According to DFT-LDA, Bi2S2ICl (Pm) has a unit-cell volume of 174.3 Å³, a number of formula units Z of 1 and a volume per atom of 29.06 Å³.